Simulation summary

K2Li2CeO4 [C2/m, No. 12] / r2SCAN meta-GGA / effective hole mass along a direction tilted 2° from the normal to the b–c plane: 3.5 m0 / hole eff. mass (b direction): 3.6 m0 / hole band mass in a direction inclined at 2° to [001]: 8.9 m0
Zn2InSbO6 [C2/c, No. 15] / r2SCAN meta-GGA / hole eff. mass (b direction): 1.4 m0 / hole mass 3° off the ab-plane normal: 3.5 m0 / hole eff. mass (3° from a): 8.8 m0
Cm2PoO2 [I4/mmm] / r2SCAN meta-GGA / mh (∥ ab): 0.31 m0
Cs3NaHg2Cl8 [P-3m1, No. 164] / r²SCAN+rVV10 / mh (∥ ab): 2.4 m0 / effective mass of holes in the c direction: 17 m0
Li4RhSbO6 [C2, No. 5] / r2SCAN meta-GGA / hole eff. mass (b direction): 4.5 m0 / hole mass mh at 2 degrees from [101]: 5.7 m0 / hole mass mh at 3 degrees from [10−1]: 7.4 m0
K2PuO4 [I4/mmm, No. 139] / r2SCAN meta-GGA / mh (∥ ab): 7.7 m0
Ba3MnNb2O9 [P-3m1, No. 164] / r²SCAN+U / mh (∥ ab): 1.4 m0 / effective mass of holes in the c direction: 1.9 m0
SrSn2Te3 [P-3m1, No. 164] / r²SCAN+rVV10 / mh (∥ ab): 0.16 m0 / effective mass of holes in the c direction: 0.55 m0